{"formula": "Ba6Sr2Ca3", "sg": "C2/m", "xc": "r2SCAN", "hull distance [meV atom⁻¹]": 65, "E_coh [eV/atom]": 1.96, "ρ_calc [g/cm³]": 2.86}
{"formula": "Pb2HgNpO8", "sg": "Cmmm", "xc": "r2SCAN", "hull distance [meV atom⁻¹]": 73, "E_coh [eV/atom]": 4.26, "ρ_calc [g/cm³]": 9.31, "ΔEf with SOC [eV/atom]": -1.469}